Compound; Space group; Functional; Remark; Net moment per formula unit [μB]
zirconium dodecaboride; #225; PBEsol; -; 0.00
CoBi3; #13; r2SCAN+rVV10; -; 1.65
Ba2Sr2Ga3Al3O12Te; P23; r²SCAN; -; 0.00
Ru4OsGa5Al5; I4; r²SCAN; -; 0.00
Ag6SnF12; #148; r²SCAN; -; 2.00
NbMoN; #129; r²SCAN; -; 0.00
TaFeRh6; #123; r²SCAN; -; 3.93
Mg2CrPSe; #129; r2SCAN+rVV10; -; 0.00
AgMnF4; #14; r2SCAN+rVV10; -; 4.00
Sr3AsP2; #189; r2SCAN+rVV10; -; 0.00
Na2PdTe2; #71; HSE06; -; 0.00
La23Se32; P1; r²SCAN; -; 0.00
Mn2PN3; #1; r2SCAN+rVV10; -; 10.00
Mn6Co4Ga2Al3; #139; r²SCAN; the magnetic order is undecided; 4.11
LiZnScO3; #62; r2SCAN+rVV10; -; 0.00
CaCdSnGeTe4; #47; r2SCAN+rVV10; -; 0.00
Pu3Ga; #99; PBEsol+SOC; -; 0.00
Fe7Ga; #139; r²SCAN; -; 17.78
Cs2Tl2PtSn2Te9; #69; r2SCAN+rVV10; -; 0.00
neodymium gallate; #62; r²SCAN; 4f moments left out; 0.00
magnesium aluminate; #14; r²SCAN; -; 0.00
LaCu4Al; Cmmm; r²SCAN; -; 0.00
Mn4NiGa5; #123; PBEsol; another spin order may be lower; 9.38
TaVSi; P-62m; r²SCAN; -; 1.24